DFT results

Q: What does r²SCAN give for Ti₂InN MAX phase (calculated at 600 K)?
A: The frequency at 50% cumulative lattice thermal conductivity is 107 cm^-1 and the frequency at 90% cumulative lattice thermal conductivity is 219 cm^-1.

Q: What does r²SCAN give for Y₃SbO₇ (space group P1̄) (calculated at 600 K)?
A: The frequency at 50% cumulative lattice thermal conductivity is 57 cm^-1 and the frequency at 90% cumulative lattice thermal conductivity is 269 cm^-1.

Task: estimate the r2SCAN+U result for manganese cordierite Mn₂Al₄Si₅O₁₈ (calculated at 600 K).
Answer: frequency at 50% cumulative lattice thermal conductivity 58 cm^-1 and frequency at 90% cumulative lattice thermal conductivity 290 cm^-1

Q: What does r²SCAN give for RbNdO₂ (space group R3̄m) (calculated at 300 K)?
A: The frequency at 50% cumulative lattice thermal conductivity is 82 cm^-1 and the frequency at 90% cumulative lattice thermal conductivity is 165 cm^-1.

Q: What does r2SCAN+U give for NiFeTa₄O₁₂ (space group Cmmm) (calculated at 600 K)?
A: The frequency at 50% cumulative lattice thermal conductivity is 74 cm^-1 and the frequency at 90% cumulative lattice thermal conductivity is 291 cm^-1.

Q: What does r²SCAN give for Ca4BiPO (space group I4mm) (at 300 K)?
A: The frequency at 50% cumulative lattice thermal conductivity is 43 cm^-1 and the frequency at 90% cumulative lattice thermal conductivity is 242 cm^-1.

Q: What does r²SCAN give for La₂YSbO₇ (space group Imma) (calculated at 300 K)?
A: The frequency at 50% cumulative lattice thermal conductivity is 58 cm^-1 and the frequency at 90% cumulative lattice thermal conductivity is 266 cm^-1.

Q: What does r²SCAN give for cubic Pm₂O₃ (calculated at 300 K)?
A: The frequency at 50% cumulative lattice thermal conductivity is 45 cm^-1 and the frequency at 90% cumulative lattice thermal conductivity is 107 cm^-1.

Q: What does r2SCAN+U give for MnTaMoO6 (space group P42nm) (at 300 K)?
A: The frequency at 50% cumulative lattice thermal conductivity is 66 cm^-1 and the frequency at 90% cumulative lattice thermal conductivity is 214 cm^-1.

Q: What does r2SCAN+U give for ScVSbO₆ (space group C2/c) (calculated at 600 K)?
A: The frequency at 50% cumulative lattice thermal conductivity is 76 cm^-1 and the frequency at 90% cumulative lattice thermal conductivity is 245 cm^-1.

Task: estimate the r²SCAN result for half-Heusler TiPdSn (calculated at 300 K).
Answer: frequency at 50% cumulative lattice thermal conductivity 59 cm^-1 and frequency at 90% cumulative lattice thermal conductivity 116 cm^-1

Task: estimate the r²SCAN result for BaPdWO₆ (space group P312) (calculated at 300 K).
Answer: frequency at 50% cumulative lattice thermal conductivity 52 cm^-1 and frequency at 90% cumulative lattice thermal conductivity 149 cm^-1

Task: estimate the r²SCAN result for YAlWO6 (space group P-31c) (at 300 K).
Answer: frequency at 50% cumulative lattice thermal conductivity 67 cm^-1 and frequency at 90% cumulative lattice thermal conductivity 176 cm^-1

Q: What does r²SCAN give for ScNbSi2O8 (space group I-4m2) (at 300 K)?
A: The frequency at 50% cumulative lattice thermal conductivity is 115 cm^-1 and the frequency at 90% cumulative lattice thermal conductivity is 283 cm^-1.

Task: estimate the r²SCAN result for half-Heusler ScPtBi (calculated at 600 K).
Answer: frequency at 50% cumulative lattice thermal conductivity 50 cm^-1 and frequency at 90% cumulative lattice thermal conductivity 84 cm^-1

Q: What does r2SCAN+U give for NiSn(BO₃)₂ (space group R3̄) (calculated at 600 K)?
A: The frequency at 50% cumulative lattice thermal conductivity is 96 cm^-1 and the frequency at 90% cumulative lattice thermal conductivity is 232 cm^-1.